Simulation summary

Y2SnCl2 (P-3m1) by r2SCAN+rVV10 => density 4.37 g/cm³, energy above competing phases 80 meV/atom, cohesive energy 4.75 eV/atom, states at Fermi level 0.12 per eV per atom